Calculated properties

## hexagonal CrV2WN4 (chromium vanadium tungsten nitride) (space group P-6m2), +1.5% [0001] uniaxial strain
PBEsol+DMFT results
Sommerfeld coefficient γ: 17.512 mJ/(mol K²)